First-principles data

rhombohedral BaInO8Rh3Sr [R3m]
functional: HSE06
remark: doubtful: the cell and its end members may not have kept one structure
mixing energy relative to Sr2InRh3O8 and Ba2InRh3O8 in the R3m structure: 8.968 meV/atom